Ni2Co (space group I4_1/amd)
functional: PBEsol+DMFT
largest long-lived d-shell local moment in the paramagnetic state: 1.231 Bohr magnetons
largest unscreened (instantaneous) d-shell local moment: 1.738 Bohr magnetons
mass enhancement m*/m: 2.710

filled skutterudite Ru4CeP12, r²SCAN-relaxed geometry
functional: mBJ
calculated Eg: 0.29 eV
experimental value: band gap = 0.09 eV (filled skutterudite, resistivity)

Ni3Pt2 (space group I4/mmm)
functional: DFT (PBEsol)
average volume per atom: 12.4 A^3/atom

Ge4Te3Se4 (space group P-1)
functional: hybrid DFT (HSE06)
calculated smallest direct band-gap energy Eg,dir: 0.66 eV
calculated band gap including spin-orbit coupling: 0.59 eV

YbTi8O6 (space group P2/m), (102) surface
functional: DFT (r2SCAN)
surface energy γ: 1.45 J m-2

CuSc2O4 (space group P4/mmm)
functional: DFT (r2SCAN)
ρ: 4.70 g/cm³
formation energy ΔEcp relative to the most competing phases: 346 meV per atom
energy of cohesion: 5.96 eV atom⁻¹
Fermi-level density of states: 0.19 per eV per atom

Ba6Te3SeS2 (space group C2/m), self-trapped hole polaron
functional: r2SCAN+rVV10
stabilisation energy of the self-trapped state: 0.01 eV
Et − Ev: 0.52 eV
strain energy of the distorted lattice: 0.51 eV

Y5NiSb2 (space group Pnma)
functional: r2SCAN+rVV10
N(EF) with SOC: 0.54 per eV per atom